Computed values

According to HSE06 + SOC, holes in Li3NbO4 (lithium orthoniobate) (P2/c, monoclinic) has a Seebeck coefficient at 300 K (doping 1e+18 per cm³) of 719 μV/K, a Seebeck coefficient at 300 K (doping 1e+19 per cm³) of 521 μV/K, a Seebeck coefficient at 300 K (doping 1e+20 per cm³) of 323 μV/K and a Seebeck coefficient at 300 K (doping 1e+21 per cm³) of 133 μV/K. At the hybrid DFT (HSE06) level, IrCu5 intermetallic (R32, rhombohedral) shows a formation energy of 0.10 eV/atom. At the DFT (r2SCAN) level, Mg3Ir2PtIn3 intermetallic (P-62m, hexagonal) shows a states at the Fermi level per eV per atom of its element (Ir 5d) of 0.55, a states at the Fermi level per eV per atom of its element (Pt 5d) of 0.16, a states at the Fermi level per eV per atom of its element (In 5s) of 0.096 and a states at the Fermi level per eV per atom of its element (In 5p) of 0.46. According to OFR2, In2CdTe2 (indium cadmium telluride) (P2_1/m, monoclinic) (remark: doubtful: it includes the strain energy of another functional's geometry) has a formation energy of -0.22 eV/atom. At the r²SCAN+U shifted to the HSE06 gap level, LiCo2P3O10 (P2_1/m, monoclinic) shows a refractive index at 589 nm (along a) of 1.68, a refractive index at 589 nm (perpendicular to the ab plane) of 1.69 and a refractive index at 589 nm (along b) of 1.71. At the r²SCAN and HSE06 level, Cs2MnFe(CN)6 (cesium manganese ferrocyanide) (Fm-3m, cubic) (remark: has imaginary modes) shows an electronic permittivity of 2.84, a refractive index of 1.69, a birefringence of 0.000, a reflectance below the gap of 0.065, an electronic polarisability of 26.2 Å³ per formula unit and a highest polar longitudinal frequency of 2133 cm-1. According to r²SCAN+rVV10, KTlBeBr4 (P21/m) has a field gradient Vzz (Be) of 0.048 ×10²¹ V/m², a field gradient's asymmetry (Be) of 0.57, a quadrupole coupling size (Be) of 0.062 MHz and a highest NQR line (Be) of 0.032 MHz. At the r²SCAN + SOC level, electrons in CuNbF6 (Fm-3m) (remark: The undoped crystal's own electrons and holes change the coefficient by 10 μV/K or more up to 10²⁰ per cm³ at 600 K and up to 10²¹ at 900 K, and the second set's often at heavier doping and lower temperature too. Those values, of which some even have their sign reversed, hang on the gap, and on giving electrons and holes the same relaxation time. r2SCAN usually makes a gap too narrow. HSE06 gives these bands a gap of 1.89 eV; The electrons are so heavy that they may hop rather than move in bands, which the calculation assumes) shows a Seebeck coefficient at 300 K (doping 1e+18 per cm³) of -819 μV/K, a Seebeck coefficient at 300 K (doping 1e+19 per cm³) of -621 μV/K, a Seebeck coefficient at 300 K (doping 1e+20 per cm³) of -423 μV/K and a Seebeck coefficient at 300 K (doping 1e+21 per cm³) of -228 μV/K. At the DFT (r2SCAN) level, Cu2In2Hf3Se8 (copper indium hafnium selenide) (C2/m, monoclinic) shows an energy above hull of 51 meV/atom, a cohesive energy of 4.52 eV/atom, a density of 6.93 g/cm³ and a formation energy with spin-orbit coupling of -1.059 eV/atom. According to r²SCAN+rVV10, Cs2CaThTe4 (cesium calcium thorium telluride) (P2/m, monoclinic) has a distance to the next valence band of 0.01 eV. According to r²SCAN+rVV10, CuMnInTe3 (copper manganese indium telluride) (Cm, monoclinic) has an electron mass (along b) of 0.30 m_e, an electron mass (at 15° from the normal to the ab plane) of 0.49 m_e and an electron mass (at 15° from a) of 1.1 m_e. At the DFT (r2SCAN) level, Y2Au3Ga2 intermetallic (C2/m, monoclinic) shows an electrons per atom (filled shells, Y 4d) of 2.1, a band centre from the Fermi level (filled shells, Y 4d) of -2.45 eV, an electrons per atom (filled shells, Au 5d) of 9.6, a band centre from the Fermi level (filled shells, Au 5d) of -5.08 eV, an electrons per atom (filled shells, Ga 4s) of 1.3 and a band centre from the Fermi level (filled shells, Ga 4s) of -6.73 eV. At the DFT (r2SCAN) level, Nb2RuN (niobium ruthenium nitride) (P-6m2, hexagonal) shows a formation energy of -0.50 eV/atom. At the r²SCAN with HSE06 band edges level, an O-site vacancy (V_O) in Ga7AlO12 (gallium aluminum oxide) (P-1, triclinic) (site 2i at 0.45 0.22 0.44, in the growth that favours it most) (remark: further charges may be stable) shows a formation energy with Fermi level in mid gap of 0.33 eV. At the DD-RSH-CAM level, a Ge-on-S antisite defect (Ge_S) in olivine-type Mg2GeS4 (site 8d at 0.17 0.52 0.25) (remark: further charges may be stable) shows a transition level above valence band (+1/0) of 2.34 eV, a transition level below conduction band (+1/0) of 1.92 eV, a transition level above valence band (0/-1) of 2.93 eV, a transition level below conduction band (0/-1) of 1.33 eV, a transition level above valence band (-1/-2) of 3.79 eV and a transition level below conduction band (-1/-2) of 0.47 eV. At the r²SCAN+rVV10 level, P63/mmc ZrNi3(10-10) on P-4m2 Ga2AsP(100) [zincblende (110)] (remark: this method failed a lab check: work of separation) shows a work of separation of 2.75 J/m². According to hybrid DFT (HSE06), interstitial H (H_i) in MgCd3Te4 (magnesium cadmium telluride) (P-43m, cubic) has a transition level above valence band (+1/-1) of 1.31 eV and a transition level below conduction band (+1/-1) of 0.69 eV. According to rVV10, CuSnS3 (copper tin sulfide) (R-3, rhombohedral) (remark: without LO-TO splitting) has a highest zone-center phonon frequency of 322 cm-1. According to DFT (r2SCAN), Ag2Al2GeO6 (C2/m) has an electron density of states mass of 0.57 m_e, an effective density of conduction states at 300 K of 1.1e+19 per cm³, a distance to the next conduction band of 3.75 eV, a hole mass of 2.3 m_e, a hole density of states mass of 3.9 m_e and an effective density of valence states at 300 K of 2e+20 per cm³. According to r²SCAN+rVV10, C12H8CoCuN8O4 (C2/c, monoclinic) has an elastic constant (C11) of 63.4 GPa, an elastic constant (C12) of 46.2 GPa, an elastic constant (C13) of 16.3 GPa, an elastic constant (C22) of 53.2 GPa, an elastic constant (C23) of 6.4 GPa and an elastic constant (C33) of 16.4 GPa. At the HSE06, with r²SCAN's spin-orbit correction level, PdSiS3 (C2/m, monoclinic) (wavelength: 443, thickness: 2000, diameter: 50, bias: 3, gap: HSE06, bands: semilocal) shows a calculated band gap in the photodiode of 2.33 eV. According to hybrid DFT (HSE06), C20H14CuO10 (P-1, triclinic) has a sizes of the largest moments within atomic spheres (Cu) of 0.79 μB. According to DFT (r2SCAN), the (12-30) facet of Y3MnAlS7 (yttrium manganese aluminum sulfide) (P6_3, hexagonal) (terminated by 2 S over S) has a moment within spheres of topmost atoms (Mn) of 4.08 μB. At the rMS-RPBEl level, Rb2ZnHgF6 (rubidium zinc mercury fluoride) (Fm-3m, cubic) shows a calculated smallest direct gap of 1.805 eV. According to DFT (r2SCAN), a Mg substitutional on Cu (Mg_Cu) in Na5CuO2S (P4/mmm, tetragonal) (1 in 4) has a net spin moment of the cell of 1 μB and a largest spin moment on one atom of 0.040 μB. According to DFT (r2SCAN), Cs2CaF4 (I4/mmm) has a mean electron effective mass of 0.49 m_e. According to DFT (r2SCAN), MgNi2-type TaCo2 has a states at the Fermi level of 1.24 per eV per atom. Experiment gives Ge2Sb2Te5 (P-3m1) a density of 6.441 g/cm³ (trigonal, X-ray density) and a bulk modulus of 44 GPa (trigonal, 298 K, Birch-Murnaghan fit, K' fixed at 4, high-pressure X-ray diffraction). At the r²SCAN+rVV10 level, hexagonal Ge2Sb2Te5 (P-3m1) shows a shear modulus of 26.3 GPa, a Young's modulus of 63.7 GPa, a Poisson ratio of 0.21, a density of 6.34 g/cm³, a hydrostatic bulk modulus of 35.1 GPa and a universal anisotropy index of 1.3. According to DFT (r2SCAN), SrHo2S4 (Pnma) (at 300 K) has a median speed (heat carriers along the worst direction) of 1.6 km/s and a median lifetime (heat carriers along the worst direction) of 17 ps. At the DFT (r2SCAN) level, Ba8RhPt2Zn intermetallic (P2/m, monoclinic) shows a calculated band gap with spin-orbit coupling of 0.00 eV. According to RPA+ on HSE06's orbitals, migration of the Pd interstitial in zinc-blende ZnS (q = 0) (remark: this method missed its lab check) has a migration barrier (in all three dimensions) of 0.45 eV. At the DFT (r2SCAN) level, AgZn8Ga5 (I-4) shows a mean Bader charge (Ag) of -0.16 e, a mean Bader charge (Zn) of 0.06 e and a mean Bader charge (Ga) of -0.06 e.